Calculated properties

HfTiV₂Zn₁₂ (#139) | PBE+D3(BJ) | cell volume: 454.1 Å³ | number of formula units Z: 2
Tm₂Co₁₄Al₃ (#166) | GGA-PBE | cell volume (hexagonal axes): 730.7 Å³ | number of formula units Z: 3
PbBiFeTiO₆ (#44) | PET-OMat-S (machine-learned potential) | cell volume (20 atoms): 279.7 Å³
antifluorite Mg2Ge (Fm-3m) | PET-MAD-S 1.6+D3(BJ) (machine-learned potential) | cell volume (Z = 4): 253.1 Å³